With r²SCAN, we obtain for V<sub>2</sub>WSi<sub>6</sub> (vanadium tungsten silicide) in C222 (-1% strain applied along the [001] axis) a computed electronic band gap of 0.0 eV.